Calculated properties

Ni in Fm-3m / vdW-DF3-opt2 / Ni spin moment 0.68 Bohr magnetons [experiment: ordered moment = 0.6 μB (fcc, for Ni, 0 K, neutron diffraction)]